Simulation summary

Compound & Space group & System & Theory & Atomic volume [Å3/atom] \\
\hline
orthorhombic RuNi$_{5}$ & Amm2, No. 38 & (010) plane strained biaxially by +2.4% & GGA-PBEsol & 11.3 \\